Crystal, Symmetry, Case, Theory, Result
clinopyroxene ZnSiO3, C2/c, at 300 K, r2SCAN, median speed of heat-carrying phonons along the highest-κ direction 2.6 km/s; median heat-carrier lifetime in the most thermally conductive direction 1.7 ps
CrSbO4, Cmmm, at 600 K, r2SCAN+U, v_median of heat carriers along the axis of smallest κ 2.8 km/s; median relaxation time of heat-carrying phonons along the lowest-κ direction 8.7 ps
Bi2Sb2S3, R-3m, 300 K, r2SCAN+rVV10, median speed of heat-carrying phonons along the highest-κ direction 1.1 km/s; median heat-carrier lifetime in the most thermally conductive direction 11 ps
α-Zr2O(PO4)2, -, 300 K, r2SCAN, median speed of heat-carrying phonons along the highest-κ direction 2.9 km/s; median heat-carrier lifetime in the most thermally conductive direction 3.0 ps